{"compound": "YWN3", "space_group": "Ama2", "system": "holes", "method": "HSE06 + SOC", "thermoelectric power (TEP) at 900 K with doping of 1e+18 per cubic centimetre [μV/K]": 788, "thermoelectric power (TEP) at 900 K with doping of 1e+19 per cubic centimetre [μV/K]": 590, "thermoelectric power (TEP) at 900 K with doping of 1e+20 per cubic centimetre [μV/K]": 391, "thermoelectric power (TEP) at 900 K with doping of 1e+21 per cubic centimetre [μV/K]": 193}
{"compound": "ZnS (zinc sulfide)", "space_group": "P3m1", "system": "p-type carriers", "method": "HSE06 + SOC", "thermoelectric power (TEP) at 900 K with doping of 1e+21 per cubic centimetre [μV/K]": 148}
{"compound": "Ba₂AuInO₄ (barium gold indium oxide)", "space_group": "P4/mmm", "system": "p-type carriers", "method": "r2SCAN + SOC", "thermoelectric power (TEP) at 900 K with doping of 1e+18 per cubic centimetre [μV/K]": 845, "thermoelectric power (TEP) at 900 K with doping of 1e+19 per cubic centimetre [μV/K]": 646, "thermoelectric power (TEP) at 900 K with doping of 1e+20 per cubic centimetre [μV/K]": 448, "thermoelectric power (TEP) at 900 K with doping of 1e+21 per cubic centimetre [μV/K]": 252}
{"compound": "In4GeS4", "space_group": "Pa-3", "system": "electrons", "method": "DFT-HSE06", "thermoelectric power (TEP) at 900 K with doping of 1e+18 per cubic centimetre [μV/K]": -414, "thermoelectric power (TEP) at 900 K with doping of 1e+19 per cubic centimetre [μV/K]": -224, "thermoelectric power (TEP) at 900 K with doping of 1e+20 per cubic centimetre [μV/K]": -77}
{"compound": "Ba₂MgH₆ (barium magnesium hydride)", "space_group": "P-3m1", "system": "CB electrons", "method": "HSE06 + SOC", "thermoelectric power (TEP) at 900 K with doping of 1e+18 per cubic centimetre [μV/K]": -689, "thermoelectric power (TEP) at 900 K with doping of 1e+19 per cubic centimetre [μV/K]": -492, "thermoelectric power (TEP) at 900 K with doping of 1e+20 per cubic centimetre [μV/K]": -300, "thermoelectric power (TEP) at 900 K with doping of 1e+21 per cubic centimetre [μV/K]": -132}
{"compound": "CuBC4N4", "space_group": "P-43m", "system": "holes", "method": "HSE06 + SOC", "remark": "The holes are so heavy that they may hop rather than move in bands, which the calculation assumes", "thermoelectric power (TEP) at 900 K with doping of 1e+18 per cubic centimetre [μV/K]": 889, "thermoelectric power (TEP) at 900 K with doping of 1e+19 per cubic centimetre [μV/K]": 690, "thermoelectric power (TEP) at 900 K with doping of 1e+20 per cubic centimetre [μV/K]": 492, "thermoelectric power (TEP) at 900 K with doping of 1e+21 per cubic centimetre [μV/K]": 293}
{"compound": "SSiTh", "space_group": "I4/mmm", "system": "CB electrons", "method": "r2SCAN + SOC", "remark": "The undoped crystal's own electrons and holes change the coefficient by 10 μV/K or more up to 10²¹ per cm³ at 300 K, up to 10²¹ at 600 K and up to 10²¹ at 900 K, and the second set's often at heavier doping and lower temperature too. Those values, of which some even have their sign reversed, hang on the overlap, and on giving electrons and holes the same relaxation time. r2SCAN can close a real gap. HSE06 gives these bands no gap", "thermoelectric power (TEP) at 900 K with doping of 1e+18 per cubic centimetre [μV/K]": 46, "thermoelectric power (TEP) at 900 K with doping of 1e+19 per cubic centimetre [μV/K]": 46, "thermoelectric power (TEP) at 900 K with doping of 1e+20 per cubic centimetre [μV/K]": 43}
{"compound": "ScRhF6", "space_group": "R-3", "system": "holes", "method": "r2SCAN + SOC", "remark": "The holes are so heavy that they may hop rather than move in bands, which the calculation assumes", "thermoelectric power (TEP) at 900 K with doping of 1e+18 per cubic centimetre [μV/K]": 907, "thermoelectric power (TEP) at 900 K with doping of 1e+19 per cubic centimetre [μV/K]": 709, "thermoelectric power (TEP) at 900 K with doping of 1e+20 per cubic centimetre [μV/K]": 510, "thermoelectric power (TEP) at 900 K with doping of 1e+21 per cubic centimetre [μV/K]": 312}